Computed values

TaZr2TiN2 in Amm2, #38; PBEsol; cell volume 169.7 Å³; number of formula units Z 2
Th2Zn2Te in R-3m, #166; r2SCAN; unit cell volume (hexagonal axes, Z = 3) 390.6 Å³